{"formula": "rhombohedral Ba3V2S8 (barium vanadium sulfide)", "sg": "R-3m, No. 166", "case": "valence-band holes", "xc": "r2SCAN + spin-orbit coupling", "(PF/τ)_max (300 K, abs(S) ≥ 100 μV/K) [×10¹⁰ W/(m K² s)]": 13}
{"formula": "monoclinic Zn2Al2S5 (zinc aluminum sulfide)", "sg": "P21, No. 4", "xc": "r2SCAN", "theoretical band gap of the nonpolar reference structure [eV]": 1.80}
{"formula": "triclinic CuIn3Se5 (copper indium selenide)", "sg": "P1, No. 1", "xc": "r2SCAN+rVV10 and r2SCAN", "piezoelectric stress coefficient e_33 maximized over crystal orientation [C m⁻²]": 0.34, "largest longitudinal piezoelectric charge coefficient [pC/N]": 6.1, "max. shear d coefficient [pC/N]": 10.1, "magnitude of the hydrostatic piezoelectric coefficient d_h [pC/N]": 2.2, "largest longitudinal piezoelectric voltage constant [mV m/N]": 57.8, "maximum k_t² [%]": 1.5}
{"formula": "BiIn2Te4", "sg": "P4/nnc", "case": "(101) surface, ending in half a plane of Te over half a plane of In, half a plane of Te and Te, from the bulk band edges", "xc": "r2SCAN+rVV10", "surface ionisation energy [eV]": 5.49}
{"formula": "Sc2MnTiO6", "sg": "R3", "case": "Cu substituting for Mn, 1 in 4", "xc": "PBEsol+DMFT", "max. long-lived d moment (PM state) [Bohr magnetons]": 4.763, "largest unscreened (instantaneous) d-shell local moment [Bohr magnetons]": 4.787}
{"formula": "Tl2GeS3", "sg": "P-1", "xc": "r2SCAN+rVV10", "stiffness coefficient c24 [GPa]": -9.2, "stiffness coefficient c25 [GPa]": -1.9, "stiffness coefficient c26 [GPa]": -1.2, "stiffness coefficient c34 [GPa]": 3.9, "stiffness coefficient c35 [GPa]": -4.1, "stiffness coefficient c36 [GPa]": -3.0}
{"formula": "InAlS2Se", "sg": "Cmc21", "case": "+3% biaxial strain in the (010) plane, other dimensions held", "xc": "rev-vdW-DF2", "electron band mass [m_0]": 0.19}
{"formula": "C13H10ClNO", "sg": "P-1", "xc": "HSE06", "theoretical smallest direct gap [eV]": 4.06, "theoretical electronic band gap E_g with SOC included [eV]": 4.02}